First-principles data

compound  space group  functional  thermal expansion coefficient along the c axis at 300 K from a machine-learned potential [10⁻⁶/K]
Pt3La4  I-43d  a learned potential, quasi-harmonic to first order, on a structure that the potential relaxed and DFT didn't  11.1